Simulation summary

Cu4Sn3Bi [Pmm2, no. 25] | PBEsol | calculated bandgap energy 0.0 eV
amorphous Ge37As26Ga6S31 | r2SCAN+rVV10 (remark: a learned potential made the glass; this method failed its lab check; its conductivities tend to be low) | thermal conductivity at 600 K from Allen-Feldman theory 0.256 W/m-K
Sr5Mg2In [Pbam, no. 55] | r2SCAN | elastic modulus c44 13.7 GPa | elastic modulus c55 11.8 GPa | elastic modulus c66 6.8 GPa
NiPSe [P213, no. 198] | r2SCAN | ΔHf -0.3 eV per atom
SrMgPt [P4/nmm, no. 129] | r2SCAN | width of the hyperbolic frequency range 0.00 eV | interband ε2 averaged over 800–2500 nm 30
BiCrSe3 [P21/m] | r2SCAN+rVV10 | spontaneous magnetization 0.28 T
AuCd8In15Ge8As32 [I-4] | r2SCAN+rVV10 | average volume per atom 26 A^3/atom
Ba2Si [Pnma, no. 62], for T = 300 K | r2SCAN | median mean free path of heat-carrying phonons 12 nm | median heat-carrier speed 1.4 km/s | τ_median of heat-conducting phonons 9.1 ps
Rb3TlO2 [Pmmn, no. 59] | r2SCAN+rVV10 | elastic modulus c44 11.7 GPa | elastic modulus c55 6.5 GPa | elastic modulus c66 9.6 GPa
ZrNi5P [P4/mmm, no. 123] | r2SCAN | Zr 4d orbital occupancy per atom 3.2 | occupied Zr 4d band center relative to the Fermi level -3.36 eV | Ni 3d orbital occupancy per atom 8.8 | occupied Ni 3d band center relative to the Fermi level -2.47 eV | P 3p orbital occupancy per atom 3.9 | occupied P 3p band center relative to the Fermi level -5.81 eV
BaCeCrN4 [P21/m, no. 11] | r2SCAN | r2SCAN gap without SOC 1.37 eV
Ba6IrPt2 [R-3, no. 148] | r2SCAN | Vzz(Ba) -5.06 ×10²¹ V/m² | ηQ(Ba) 0.62 | magnitude of CQ(Ba) 28.9 MHz | Ba NQR frequency ν_NQR (highest line) 15.3 MHz
LaAlGa2 [P-3m1, no. 164] | PBEsol | DOS near EF (about ±0.2 eV) 0.530 states/eV per atom
pyrochlore Tm2Ti2O7 | r2SCAN shifted to the HSE06 gap (remark: 4f levels left out) | long-wavelength limit of the optical refractive index n∞ 2.18 | high-frequency dielectric constant 4.76 | index of refraction at 589 nm 2.25 | Abbe's number 25 | direct-transition absorption onset at α = 1 × 10⁴ cm⁻¹ 4.48 eV | calculated optical absorption onset relative to Eg 0.07 eV
RuCu4Al5 [P4/mmm, no. 123] | MACE-MPA-0 (machine-learned potential) | minimum optical phonon frequency ω_min at the Γ point (imaginary modes negative) 70.29 cm-1
foordite SnNb2O6, In(Sn) defect, at the defect's most favorable μ limit | r2SCAN with HSE06 band edges | formation energy (EF = Eg/2) 1.01 eV
Rb2K4Co2O5 [P42/mnm, no. 136] | r2SCAN+U | average volume per atom 20 A^3/atom
1L-MoSe2/1L-MoSi2N4 | r2SCAN+rVV10 | areal binding energy 18.9 meV Å⁻² | vertical distance between the layers 3.39 Å | interface dipole 0.146 eV
HfGe7Si4Se24 [P1, no. 1] | r2SCAN+rVV10 | average volume per atom 27 A^3/atom
Rh5Pt [Amm2, no. 38] | r2SCAN | total DOS at the Fermi energy calculated with SOC 1.68 per eV per atom | cohesive energy Ec including the spin-orbit interaction 5.19 eV per atom
BaAgAs [P63/mmc] | r2SCAN+rVV10 | orientation-averaged linear CTE (100 K) 12.0 10⁻⁶/K | orientation-averaged linear CTE (200 K) 14.0 10⁻⁶/K | orientation-averaged linear CTE (300 K) 14.4 10⁻⁶/K | orientation-averaged linear CTE (400 K) 14.6 10⁻⁶/K | orientation-averaged linear CTE (500 K) 14.6 10⁻⁶/K | orientation-averaged linear CTE (700 K) 14.7 10⁻⁶/K
GaAlNP [Pmn21] | HSE06 | average volume per atom 15 A^3/atom
NiP2O6 [C2/c] | r2SCAN+U | largest spin magnetic moment in an atom-centered sphere 1.74 Bohr magnetons
MgPtZn2 [Pnma, no. 62] | r2SCAN | interband imaginary permittivity ε″ at 3 eV 10 | interband imaginary permittivity ε″ at 5 eV 5.2
K2LiUBr6 [Fm-3m, no. 225] | r2SCAN+U | m*_DOS (electrons) 0.31 m₀ | effective density of states for electrons at room temperature 4.4e+18 cm^-3 | energy offset of the next same-spin conduction band 0.17 eV | spin splitting between the conduction band edges 0.03 eV | hole eff. mass 39 m₀ | DOS effective mass m*_DOS (holes) 15 m₀
FeNi6Cu [P-6m2, no. 187] | r2SCAN | g(EF) 0.63 per eV per atom
KLiTeI6 [P312, no. 149] | r2SCAN+rVV10 shifted to the HSE06 gap | long-wavelength limit of the optical refractive index n∞ 2.46 | high-frequency dielectric constant 6.04 | index of refraction at 589 nm 2.93 | long-wavelength Δn 0.083 | birefringence (λ = 589 nm) 0.199 | direct-transition absorption onset at α = 1 × 10⁴ cm⁻¹ 2.50 eV
ScMoAl2 [Immm, no. 71] | r2SCAN | unscreened Drude plasma frequency ħω_p 3.72 eV | minimum principal-axis bare plasma energy ħω_p,min 3.55 eV | lowest bulk plasmon energy 16.90 eV | opaque-surface solar absorptance α_sol 46 % | visible light transmittance of a 10 nm film 17 % | width of the hyperbolic frequency range 0.00 eV
Cu2ZnAlTe4 [I-42m, no. 121], V(Cu)× defect, 32 atoms/cell | r2SCAN | average outward relaxation of the first-neighbor shell around the defect -0.080 Å | maximum atomic displacement in the host lattice 0.081 Å
Mg2Mo3O8 [P63mc], Cr on Mg's site, site 2b at 1/3 2/3 0, in the growth that favours it most | r2SCAN with HSE06 band edges (remark: further charges may be stable) | defect formation energy of the -2 charge state for EF at the valence band edge 6.21 eV
ZrWO4 [I41/amd, no. 141], for T = 300 K | r2SCAN+U | a-axis lattice thermal conductivity of a single 100 nm grain 10 W/m-K | single-grain lattice thermal conductivity κl (b axis, 100 nm grain) 10 W/m-K | c-axis κph within one 100 nm crystallite 10 W/m-K
triclinic CuWO4, for T = 600 K | r2SCAN | median mean free path of heat-carrying phonons 16 nm | median heat-carrier speed 2.6 km/s | τ_median of heat-conducting phonons 5.1 ps